Calculated properties

1. LiNiRhO4 (Imma): r2SCAN+U magnetic moment 0.00 μB per atom
2. orthorhombic P2ScSr2 (Ibam, #72): r2SCAN+rVV10 magnetic moment 0.00 μB per atom
3. HfVMnC (I4mm): r2SCAN magnetic moment 0.13 μB per atom
4. monoclinic MoTi3V (C2/m, #12): r2SCAN magnetic moment 0.00 μB per atom
5. Cs5U2S4AtCl8 (Immm): r2SCAN+rVV10 magnetic moment 0.00 μB per atom
6. cubic CaGa3 (Pm-3m, #221): r2SCAN magnetic moment 0.00 μB per atom
7. monoclinic Be2CsF8Pu (C2, #5): r2SCAN+U magnetic moment 0.42 μB per atom
8. GdY3Al4O12 (Pm), on the lattice of GdY3Sc4O12: HSE06 magnetic moment 0.35 μB per atom
9. tetragonal Ag3Cl8Rb2 (P4/mmm, #123): r2SCAN+rVV10 magnetic moment 0.00 μB per atom
10. Nb5VSb2 (P-4m2): r2SCAN magnetic moment 0.00 μB per atom
11. hexagonal AsMnZr (P-62m, #189): r2SCAN magnetic moment 0.00 μB per atom
12. monoclinic MgSe5Si2 (C2/c, #15): r2SCAN+rVV10 magnetic moment 0.00 μB per atom